According to r²SCAN, SmPdSn (space group Pnma) has a formation energy from the elements of -0.99 eV/atom. According to PET-MAD-S 1.6+D3(BJ) (machine-learned potential), Ga₈P₅N₃ (space group I4̄m2) has a formation energy from the elements of -0.37 eV/atom. At the GGA-PBE level, TaMn₂B₄ (space group Immm) shows a formation energy from the elements of -0.58 eV/atom. According to r²SCAN, WTcRh₂ (space group P4/mmm) has a formation energy from the elements of -0.18 eV/atom. According to GGA-PBE, cubic Laves phase PuNi2 (space group Fd-3m) has a formation energy from the elements of -0.28 eV/atom. At the PET-MAD-S 1.6 (machine-learned potential) level, ordered GaP₀.₇₅As₀.₂₅ (space group P4̄m2) shows a formation energy from the elements of -0.50 eV/atom. At the HSE level, Ni2Mn3O8 (space group C2/m) shows a formation energy from the elements of -1.61 eV/atom. According to r²SCAN+rVV10, LiO₂ (space group P2₁2₁2) (NSP calculation) has a formation energy from the elements of -1.01 eV/atom. At the r²SCAN+U level, Pb₂VMoO₆ (space group P2₁/c) shows a formation energy from the elements of -1.87 eV/atom. According to DFT-LDA, Ti₂V₂BeC₄ (space group P3m1) has a formation energy from the elements of -0.67 eV/atom. According to r²SCAN+U, ZnMnCl₄ (space group Fdd2) has a formation energy from the elements of -1.45 eV/atom. At the GGA-PBEsol level, SrN (space group C2/m) shows a formation energy from the elements of -0.62 eV/atom. According to r²SCAN, SrPdCd₂ (space group Cmcm) has a formation energy from the elements of -0.52 eV/atom. At the PET-OMat-S (machine-learned potential) level, MgGeN₂ (space group R3̄m) shows a formation energy from the elements of -0.38 eV/atom. At the r²SCAN+rVV10 level, BaCu₂Se₂ (space group I4/mcm) shows a formation energy from the elements of -0.94 eV/atom. At the r²SCAN level, Ti₃Ni₄P₄ (space group Pm) shows a formation energy from the elements of -1.02 eV/atom.